Calculated properties

With PBEsol+U, we obtain for monoclinic sodium osmium oxide (Na<sub>5</sub>OsO<sub>6</sub>) in C2/m a wavenumber of the highest-lying longitudinal polar phonon of 696 1/cm.

Calculations on monoclinic Tl<sub>3</sub>TeCl in C2/m with r2SCAN+rVV10 yield a hole effective mass along the b axis of 0.33 m₀, a hole eff. mass (7° from [101]) of 0.87 m₀ and a hole eff. mass (3° from [10−1]) of 1.6 m₀.

Calculations on monoclinic tritin tetroxide in P2<sub>1</sub>/c with hybrid DFT (HSE06) yield a theoretical direct gap E<sub>g</sub>,dir of 2.777 eV.

Calculations on monoclinic intermetallic Ta<sub>7</sub>Ni<sub>18</sub>Pd<sub>3</sub> in C2/m with DFT (r2SCAN) yield a net magnetization of 0.00 Bohr magnetons per atom.

Calculations on triclinic C<sub>22</sub>H<sub>24</sub>N<sub>2</sub>NiO<sub>8</sub> in P-1 with r2SCAN+rVV10 yield an occupation n_2p per N atom of 3.6, a N 2p-band center vs. VBM (occupied states) of -5.03 eV, an occupation n_1s per H atom of 0.6, a H 1s-band center vs. VBM (occupied states) of -6.57 eV, an occupation n_3d per Ni atom of 8.3 and a Ni 3d-band center vs. VBM (occupied states) of -1.25 eV.

Calculations on Ti6ZnIn in Pm-3 with DFT (r2SCAN) yield a principal EFG component V<sub>zz</sub> at the Ti site of 3.58 ×10²¹ V/m², a Ti-site field-gradient asymmetry parameter of 0.14, a magnitude of the Ti quadrupole coupling constant of 21.4 MHz, a highest nuclear quadrupole resonance frequency of titanium of 4.58 MHz, a principal EFG component V<sub>zz</sub> at the Zn site of 0.20 ×10²¹ V/m² and a Zn-site field-gradient asymmetry parameter of 0.81.

With DFT (r2SCAN), we obtain for NiPt5 in C2/m a 11 component of the elastic stiffness tensor in Voigt notation of 351 GPa, a 12 component of the elastic stiffness tensor in Voigt notation of 201 GPa, a 13 component of the elastic stiffness tensor in Voigt notation of 187 GPa, a 22 component of the elastic stiffness tensor in Voigt notation of 352 GPa, a 23 component of the elastic stiffness tensor in Voigt notation of 186 GPa and a 33 component of the elastic stiffness tensor in Voigt notation of 383 GPa.

With r2SCAN+rVV10, we obtain for monoclinic La<sub>4</sub>SnAsSe<sub>2</sub> in P2/m an interband part of Im ε(ω) at a photon energy of 3 eV of 7.8 and an interband part of Im ε(ω) at a photon energy of 5 eV of 7.7.

With r2SCAN+U, we obtain for orthorhombic manganese gallium tungsten oxide (MnGa<sub>2</sub>WO<sub>8</sub>) in Cmmm (for T = 600 K) a κ<sub>L</sub> along a in a single 100 nm grain of 3.8 W/(m K), a grain-interior phonon thermal conductivity parallel to b at 100 nm grain size of 2.1 W/(m K) and a lattice thermal conductivity along the c axis within a single 100 nm grain of 4.2 W/(m K).

With DFT (r2SCAN), we obtain for hexagonal intermetallic ScAuIn in P6<sub>3</sub>/mmc an interband part of Im ε(ω) at a photon energy of 3 eV of 12 and an interband part of Im ε(ω) at a photon energy of 5 eV of 7.4.

With BEEF-vdW, we obtain for tetragonal intermetallic Mo<sub>3</sub>Fe<sub>2</sub> in P4/mmm an average DOS within approximately ±0.2 eV of the Fermi level of 0.927 states/eV per atom, a spin polarization near the Fermi level of 34.28 % and a maximum spin magnetic moment on a single atom of 1.915 μ_B.

With hybrid DFT (HSE06), we obtain for monoclinic tin vanadium bromide (SnV<sub>2</sub>Br<sub>6</sub>) in C2/m a theoretical band-gap energy of 3.02 eV.